Computed values

Ba2ZnP2 (Ibam) was studied in r²SCAN+rVV10 shifted to the HSE06 gap, where its calculated onset above band gap equals 0.27 eV, its onset of direct absorption at 10 per μm equals 2.31 eV, its direct absorption at 589 nm equals 6.0 per μm and its efficiency of an ideal solar cell 0.5 μm thick by direct absorption equals 25.0 %.
Within r²SCAN shifted to the HSE06 gap, BaTiP2S8 (P-3) is found to have a calculated onset above band gap of 0.13 eV, an onset of direct absorption at 10 per μm of 1.82 eV, a direct absorption at 589 nm of 19 per μm and an efficiency of an ideal solar cell 0.5 μm thick by direct absorption of 26.2 %.
Within r²SCAN+U shifted to the HSE06 gap, Co3TiO8 (P63mc) is found to have a calculated onset above band gap of 0.00 eV, an onset of direct absorption at 10 per μm of 2.94 eV, a direct absorption at 589 nm of 0.00 per μm and an efficiency of an ideal solar cell 0.5 μm thick by direct absorption of 11.1 %.
Na3CaEu2BiSb2 (Amm2) was studied in r²SCAN+rVV10 shifted to the HSE06 gap, where its calculated onset above band gap equals 0.00 eV, its direct absorption at 589 nm equals 12 per μm and its efficiency of an ideal solar cell 0.5 μm thick by direct absorption equals 33.2 %.
Rb3TaPo3Se (R3m) was studied in r²SCAN+rVV10 shifted to the HSE06 gap, where its calculated onset above band gap equals 0.03 eV, its onset of direct absorption at 10 per μm equals 2.29 eV, its direct absorption at 589 nm equals 3.8 per μm and its efficiency of an ideal solar cell 0.5 μm thick by direct absorption equals 25.6 %.
the magnesium chromium oxide MgCrO3 (Pnma) was studied in r²SCAN+U shifted to the HSE06 gap, where its calculated onset above band gap equals 0.15 eV, its onset of direct absorption at 10 per μm equals 1.83 eV, its direct absorption at 589 nm equals 60 per μm and its efficiency of an ideal solar cell 0.5 μm thick by direct absorption equals 24.0 %.
Within r²SCAN+rVV10 shifted to the HSE06 gap, the rubidium promethium actinium telluride Rb3Pm2AcTe6 (C2/m) (remark: 4f levels left out) is found to have a calculated onset above band gap of 0.60 eV, an onset of direct absorption at 10 per μm of 2.88 eV, a direct absorption at 589 nm of 0.00 per μm and an efficiency of an ideal solar cell 0.5 μm thick by direct absorption of 6.4 %.
Within r²SCAN+U shifted to the HSE06 gap, SrMn3(AsO4)3 (Imma) is found to have a calculated onset above band gap of 0.01 eV, an onset of direct absorption at 10 per μm of 2.12 eV and an efficiency of an ideal solar cell 0.5 μm thick by direct absorption of 27.3 %.